DFT results

compound, space group, case, method, remark, result
YCu2ScTe4, P3m1, "temperature: 300, bands: hse06, carriers: holes, doping: 19", "strained cells' levels (r²SCAN, without spin-orbit coupling)", -, hole deformation potential Ξh 2.1 eV
Ag2PtIn, P4/mmm, -, r²SCAN, -, In 5p PDOS per atom integrated over occupied states 2.3; mean energy of the filled indium 5p states measured from the Fermi level -4.05 eV
CdTe2, Cc, -, HSE, -, theoretical Eg (direct) 1.12 eV
TaRhIrCu, F-43m, -, r²SCAN, -, imaginary dielectric function ε2 (interband only) at 0.5 eV 56; imaginary dielectric function ε2 (interband only) at 0.75 eV 48; imaginary dielectric function ε2 (interband only) at 1 eV 44; imaginary dielectric function ε2 (interband only) at 1.25 eV 43; imaginary dielectric function ε2 (interband only) at 1.5 eV 41; imaginary dielectric function ε2 (interband only) at 2 eV 22
BaRh3Cu2, P6/mmm, -, r²SCAN, -, Bader partial charge averaged over Ba sites 1.23 e; Bader partial charge averaged over Rh sites -0.42 e; Bader partial charge averaged over Cu sites 0.01 e
InAlSe3, P61, -, r²SCAN+rVV10, -, mean atomic volume 26.6 A^3/atom
C10H10Br4MnN2, C2/c, -, r²SCAN+rVV10, -, ΔHf -0.25 eV/atom
Ca2Pt4CuP3, P-4m2, -, r²SCAN, -, plasma energy 4.24 eV; RMS Fermi velocity 5.39 ×10⁵ m/s; interconnect figure of merit ρλ 15.1 ×10⁻¹⁶ Ω m²; minimum unscreened plasma frequency 3.15 eV; largest principal value of ωp 4.69 eV; resistivity × MFP along the best axis 12.3 ×10⁻¹⁶ Ω m²
RaB2O4, Pbcn, -, r²SCAN, -, dNN(B–O) 1.33 Å; dNN(Ra–O) 2.77 Å
Sr6PN2Cl3, C2/m, -, r²SCAN+rVV10, -, ΔHf -1.79 eV/atom
Na2SnBr5, Cmcm, -, r²SCAN+rVV10, -, principal EFG component Vzz at the Na site -0.49 ×10²¹ V/m²; sodium electric field gradient (EFG) asymmetry parameter 0.95; Na quadrupolar coupling constant CQ (absolute value) 1.23 MHz; Na NQR frequency ν_NQR (highest line) 0.702 MHz; principal EFG component Vzz at the Sn site 10.8 ×10²¹ V/m²; tin electric field gradient (EFG) asymmetry parameter 0.02
Au2NbAl, P4/mmm, -, r²SCAN, -, plasma energy 6.17 eV; RMS Fermi velocity 6.95 ×10⁵ m/s; interconnect figure of merit ρλ 9.62 ×10⁻¹⁶ Ω m²; minimum unscreened plasma frequency 5.22 eV; largest principal value of ωp 6.59 eV; resistivity × MFP along the best axis 8.39 ×10⁻¹⁶ Ω m²
ZrPd3, Pm-3m, on the lattice of YPd3, r²SCAN, -, DOS within ~0.2 eV of EF 0.555 states/eV per atom; Fermi velocity averaged over the Fermi surface 2.146 10⁵ m/s; polycrystalline Poisson's ratio ν (Hill average) 0.294; longitudinal wave velocity of the polycrystalline aggregate 4.620 km s⁻¹; shear sound speed (polycrystalline) 2.495 km s⁻¹; θD^el 321.0 K
C16H32Co3N6O16S2, P-1, -, r²SCAN+rVV10 shifted to the HSE06 gap, -, absorption threshold for vertical transitions at α = 1 μm⁻¹ 3.95 eV; theoretical absorption onset relative to the band gap 0.02 eV; absorption threshold for vertical transitions at α = 10 μm⁻¹ 4.39 eV; optical absorption coefficient for vertical transitions at a wavelength of 589 nm 0.00 per μm; ideal solar cell efficiency for a 0.5 μm thick absorber with direct absorption only 0.0 %
Ni2Pt3, P-1, Al in an interstitial position (Al(i)), r²SCAN, -, net cell magnetic moment change ΔM for one added Al atom -1.55 μB
Ca2Al2Te5, P-3m1, -, rev-vdW-DF2, without LO-TO splitting, highest phonon wavenumber at q = 0 (without LO–TO splitting) 389 1/cm
NiO2F, C2221, -, HSE, -, mean atomic volume 9.7 A^3/atom
Ge3As2P, C2/m, -, r²SCAN with spin–orbit coupling, "The undoped crystal's own electrons and holes change the coefficient by 10 μV/K or more up to 10¹⁸ per cm³ at 600 K and up to 10¹⁹ at 900 K, and the second set's often at heavier doping and lower temperature too. Those values hang on the gap, and on giving electrons and holes the same relaxation time. r2SCAN usually makes a gap too narrow. HSE06 gives these bands a gap of 0.98 eV", "σ/τ (undoped, 600 K) 0.013 ×10¹⁸ per Ω m s; σ/τ (undoped, 900 K) 0.21 ×10¹⁸ per Ω m s"
Sm2Ti2O5S2, I4/mmm, substitutional vanadium on the Ti site, r²SCAN with HSE06 band edges, -, unpaired electron count at charge +1 0.00; unpaired electron count at charge 0 1; unpaired electron count at charge -1 2
CsPrS2, R-3m, substitutional N on the S site (N(S)), r²SCAN+rVV10 with HSE06 band edges, further charges may be stable; 4f levels left out, (+2/+1) charge transition level above the VBM 1.02 eV; (+2/+1) charge transition level below the CBM 1.99 eV; (+1/-1) charge transition level above the VBM 1.05 eV; (+1/-1) charge transition level below the CBM 1.95 eV
C6H4Cl2N2O, C2/c, -, r²SCAN+rVV10, -, Bader partial charge averaged over C sites 0.57 e; Bader partial charge averaged over H sites 0.22 e; Bader partial charge averaged over O sites -1.23 e; Bader partial charge averaged over N sites -1.32 e; Bader partial charge averaged over Cl sites -0.21 e
KBa2TlI6, R3, -, GGA-PBEsol, -, mean atomic volume 49.8 A^3/atom
SrMgAl3, I-4m2, -, SevenNet-0 (machine-learned potential), -, bulk elastic modulus 42 GPa
Cu2ZnSnS4, I-4, substitutional vanadium on the Sn site, DD-RSH-CAM, -, (0/-1) charge transition level below the CBM 1.36 eV